First-principles data

- La2NiGa6 (Fm-3m): r²SCAN energy above the hull (EAH) 75 meV per atom, cohesion energy 3.89 eV per atom, electronic density of states at the Fermi level N(EF) 0.34 per eV per atom, band-structure Sommerfeld coefficient γ_band 7.20 mJ/(mol K²), density 7.09 g/cm^3
- FeBe3 (P4/mmm): PBEsol+DMFT (remark: not the ground state) electronic specific heat coefficient 21.260 mJ/(mol K²)
- ZrTi₂Fe₃ intermetallic (#123): PBEsol+DMFT electronic specific heat coefficient 7.056 mJ/(mol K²)
- tungsten nickel phosphide WNi₃P₅ (#11): PET-MAD, harmonic, at constant volume, on a structure that the potential relaxed and DFT didn't harmonic heat capacity at 298 K by a learned potential 195.3 J/(mol K)
- VW₃ intermetallic (#71): PBEsol+DMFT electronic specific heat coefficient 4.096 mJ/(mol K²)
- AgCo4Sn (F-43m): PBEsol+DMFT electronic specific heat coefficient 71.28 mJ/(mol K²)
- hafnium niobium selenide HfNbSe₄ (#164): PBEsol+DMFT electronic specific heat coefficient 8.646 mJ/(mol K²)
- hafnium germanide Hf₅Ge₄ (#62): r²SCAN, harmonic ω_upper/ω_lower of the lowest phonon gap (r2SCAN, 1 if none) 1.07, vibrational zero-point energy at the r²SCAN level 28.3 meV per atom, vibrational contribution to the entropy at 298 K using the r²SCAN functional 319.5 J/(mol K)
- Hf₂CrMn₃ intermetallic (#166), under biaxial strain of +2.4% in the (101̄0) plane: PBEsol+DMFT electronic specific heat coefficient 37.176 mJ/(mol K²)
- CaB₂S₄ (#66): r²SCAN phonon entropy at 50 K 7.7 J/(mol K), phonon entropy at 100 K 34.3 J/(mol K), phonon entropy at 200 K 91.7 J/(mol K), phonon entropy at 298 K 139.3 J/(mol K), phonon entropy at 600 K 244.3 J/(mol K), phonon entropy at 1000 K 329.0 J/(mol K)
- MgNi2IrO6 (R3): r²SCAN+U phonon entropy at 50 K 6 J/(mol K), phonon entropy at 100 K 32 J/(mol K), phonon entropy at 200 K 102 J/(mol K), phonon entropy at 298 K 169 J/(mol K), phonon entropy at 600 K 317 J/(mol K), phonon entropy at 1000 K 439 J/(mol K)
- ZnMnO(PO₄) (#15): r²SCAN+U heat capacity at constant volume (50 K) 24.0 J/(mol K), heat capacity at constant volume (100 K) 60.0 J/(mol K), heat capacity at constant volume (200 K) 108.0 J/(mol K), heat capacity at constant volume (298 K) 137.6 J/(mol K), heat capacity at constant volume (600 K) 176.0 J/(mol K), heat capacity at constant volume (1000 K) 190.4 J/(mol K)
- O3-sodium cobalt oxide (NaCoO2): GGA-PBEsol entropy at 298.15 K 60.56 J/(mol K)
- Ba2Sc2O5 (P4/mmm): GGA-PBEsol softest optical mode frequency at q = 0 (negative if unstable) 69.04 cm^-1, average linear thermal expansion coefficient at room temperature 12.90 ×10⁻⁶ K⁻¹, mode-averaged Grüneisen parameter at room temperature 1.960, isobaric heat capacity at room temperature 192.69 J/(mol K), entropy at 298.15 K 230.04 J/(mol K)
- zirconium ruthenium silicide Zr₃RuSi₃ (#12): PBEsol+DMFT electronic specific heat coefficient 7.161 mJ/(mol K²)
- Na4Ag2AsP (Amm2): r²SCAN phonon entropy at 50 K 40.8 J/(mol K), phonon entropy at 100 K 117.6 J/(mol K), phonon entropy at 200 K 232.0 J/(mol K), phonon entropy at 298 K 306.4 J/(mol K), phonon entropy at 600 K 443.2 J/(mol K), phonon entropy at 1000 K 544.0 J/(mol K)